1. Te2As2S, sheet, 2L, parallel orientation, Te eclipsing Te: r2SCAN+rVV10 ionization energy 4.87 eV
2. a-Al0.56Hf0.29La0.15O1.34N0.2: r2SCAN+rVV10 (remark: a learned potential made the glass; this method failed its lab check; its conductivities tend to be low) Allen-Feldman thermal conductivity (600 K) 1.01 W/(m K)
3. FeCaF5 (P2_1/c), T = 300 K: r2SCAN+U frequency below which heat is carried (50%) 52 cm-1, frequency below which heat is carried (90%) 323 cm-1
4. InIr2Mg2 (Immm): r2SCAN meta-GGA reflectance (450 nm) 46 %, reflectance (550 nm) 52 %, reflectance (633 nm) 54 %, reflectance (650 nm) 54 %
5. CeKCs2Br6 (Fm-3m): r2SCAN+U mean Bader charge (Cs) 0.90 e, mean Bader charge (K) 0.83 e, mean Bader charge (Ce) 1.98 e, mean Bader charge (Br) -0.77 e
6. Sn3TiS4Te4 (C2), ε_biax = +0.75% in the (100) plane: OFR2 density of states within about 0.4 eV of the Fermi level 0.392 states/eV per atom
7. Al4Ba2Si3Ge (P-4m2): PET-MAD-S 1.6 (machine-learned potential) shear modulus (Hill average) 28.75 GPa, Young's modulus (Hill average) 74.69 GPa, elastic constant C11 87.12 GPa, elastic constant C12 52.80 GPa, elastic constant C13 42.91 GPa, elastic constant C33 106.3 GPa
8. TiO7I2 (Cmc2_1): HSE06 hybrid DFT electronic permittivity 4.20, refractive index 2.05, birefringence 0.290, reflectance below the gap 0.118, electronic polarisability 18.2 Å³ per formula unit